DFT results

Compound, Space group, Method, Net magnetic moment [μB/formula unit]
Bi3 Co1 Hf3 Rh2, I-4m2, DFT-r2SCAN, 0.00